Simulation summary

BEEF-vdW gives CdNaS2Tl in C2/m, monoclinic a unit cell volume (20 atoms) of 548.8 Å³.

DFT-PBEsol predicts that Al2O6ScY in P4/mmm, tetragonal has a unit cell volume of 96.82 Å³ and a number of formula units Z of 1.

DFT-r2SCAN predicts that Cd2HgTe4Zn in Pm, monoclinic has a unit cell volume of 268.6 Å³ and a number of formula units Z of 1.

MACE-MPA-0+D3(BJ) (machine-learned potential) predicts that ScZnInO4 in R3m has a unit cell volume (hexagonal axes, 21 atoms) of 269.4 Å³ and a volume per atom of 12.83 Å³.

PET-MAD-S 1.6 (machine-learned potential) predicts that KAsF6 in C2/m has a unit cell volume (Z = 2) of 237.1 Å³.

DFT-PBEsol gives AlAs3In2 in C222_1, orthorhombic a unit cell volume of 629.0 Å³ and a number of atoms in the cell of 24.

MACE-MPA-0 (machine-learned potential) predicts that CaRu2HfO6 in R32 has a unit cell volume (hexagonal axes, 30 atoms) of 335.2 Å³ and a volume per atom of 11.17 Å³.

DFT-PBE gives CaNi2Rh3 in P6/mmm a unit cell volume of 95.46 Å³, a number of formula units Z of 1 and a volume per atom of 15.91 Å³.